Calculations on P1 Ti1 V1 (space group No. 62) with r2SCAN yield a shortest V–P distance of 2.37 angstrom and a shortest Ti–P distance of 2.53 angstrom.
Calculations on Al1 Co1 Ni1 Ti1 (space group No. 216) with HSE06 yield a calculated bandgap energy of 0.00 eV.